At the DFT (PBEsol) level, cubic Mg2SiSe4 (No. 227) shows a ρ_calc of 4.239 g/cm³, an average nearest-neighbor distance of 2.420 Å, a unit-cell edge length a of 10.71 Å and an average distance from the Se site to its first coordination shell of 2.316 Å.
At the r2SCAN meta-GGA level, Na6Si2O7 (P1) shows a ρ_calc of 2.65 g/cm³, a formation energy with respect to competing phases of 33 meV atom⁻¹ and a crystal binding energy relative to isolated atoms of 4.73 eV atom⁻¹.
At the r2SCAN meta-GGA level, tetragonal MnHg (No. 123) shows a ρ_calc of 11.62 g/cm³, a formation energy with respect to competing phases of 41 meV atom⁻¹, a crystal binding energy relative to isolated atoms of 1.80 eV atom⁻¹ and a total density of states (TDOS) at EF of 0.46 per eV per atom.
At the r2SCAN+rVV10 level, tetragonal RbOsCl6 (No. 129) shows a ρ_calc of 3.54 g/cm³, a formation energy with respect to competing phases of 26 meV atom⁻¹ and a crystal binding energy relative to isolated atoms of 3.31 eV atom⁻¹.
According to r2SCAN+rVV10, hexagonal CaY2Ni2 (No. 194) has a ρ_calc of 4.17 g/cm³ and a crystal binding energy relative to isolated atoms of 4.35 eV atom⁻¹.
At the r2SCAN meta-GGA level, orthorhombic Ba2AuCl2F3 (No. 67) shows a ρ_calc of 5.33 g/cm³, a formation energy with respect to competing phases of 31 meV atom⁻¹ and a crystal binding energy relative to isolated atoms of 4.57 eV atom⁻¹.
At the r2SCAN meta-GGA level, zinc-blende beryllium telluride shows a ρ_calc of 5.01 g/cm³, a formation energy with respect to competing phases of -465 meV atom⁻¹ and a crystal binding energy relative to isolated atoms of 3.50 eV atom⁻¹. As measured, BeTe (F-43m) has a density of 5.09 g/cm³ and a cohesive energy of 661 kJ/mol, or 3.43 eV per atom (heats of formation).
According to r2SCAN meta-GGA, rhombohedral AsP (No. 160) has a ρ_calc of 3.33 g/cm³ and a crystal binding energy relative to isolated atoms of 3.07 eV atom⁻¹.
According to r2SCAN+U, NiMn2ReO6 (R3) has a ρ_calc of 6.82 g/cm³.
According to r2SCAN+rVV10, monoclinic antimony(III) phosphate (SbPO4) (No. 11) has a ρ_calc of 4.46 g/cm³, a formation energy with respect to competing phases of -73 meV atom⁻¹ and a crystal binding energy relative to isolated atoms of 5.02 eV atom⁻¹. Experiment gives it a density of 4.45 g/cm³ (X-ray density).
At the r2SCAN+U level, GdCrO4 (I41/a) shows a ρ_calc of 6.24 g/cm³ and a formation energy with respect to competing phases of 10 meV atom⁻¹.
At the DFT (PBEsol) level, B2 LuMg (No. 221) shows a ρ_calc of 6.644 g/cm³, an average nearest-neighbor distance of 3.186 Å, a unit-cell edge length a of 3.679 Å and an average distance from the Mg site to its 8 nearest neighbors of 3.186 Å. Measurements on LuMg (Pm-3m) find a = 3.727 Å (CsCl type, 298 K).
At the r2SCAN meta-GGA level, monoclinic LiMgHf3F15 (No. 6) (no spin) shows a ρ_calc of 4.39 g/cm³ and a crystal binding energy relative to isolated atoms of 5.60 eV atom⁻¹.
According to r2SCAN meta-GGA, tetragonal LiV4O8 (No. 119) (no spin) has a ρ_calc of 4.17 g/cm³, a crystal binding energy relative to isolated atoms of 5.77 eV atom⁻¹ and a total density of states (TDOS) at EF of 0.753 per eV per atom.
At the r2SCAN meta-GGA level, hexagonal Ba4Pd3Si5 (No. 187) shows a ρ_calc of 5.40 g/cm³, a formation energy with respect to competing phases of 69 meV atom⁻¹, a crystal binding energy relative to isolated atoms of 4.31 eV atom⁻¹ and a total density of states (TDOS) at EF of 0.86 per eV per atom.
At the r2SCAN meta-GGA level, orthorhombic LuAlC (No. 63) shows a ρ_calc of 7.73 g/cm³, a formation energy with respect to competing phases of 2 meV atom⁻¹, a crystal binding energy relative to isolated atoms of 5.74 eV atom⁻¹ and a total density of states (TDOS) at EF of 0.11 per eV per atom.